When Hf3BN2 (space group Cmcm, #63) is calculated with linear response in r²SCAN, the electron-phonon interaction constant λ is 0.55. We ran linear response in r²SCAN on MoV7Nb3Ti (space group R3m, #160) (spin-orbit: if heavy) and found that its electron-phonon interaction constant λ is 0.79. When Ru2ZrSc (space group Fm-3m, #225) is calculated with linear response in r²SCAN, the electron-phonon interaction constant λ is 0.14. When LaIrPdGe2 (space group P4/nmm) is calculated with linear response in r²SCAN, the electron-phonon interaction constant λ is 0.70. When Ca2Al3 (space group Fdd2) is calculated with linear response in r²SCAN, the electron-phonon interaction constant λ is 0.40.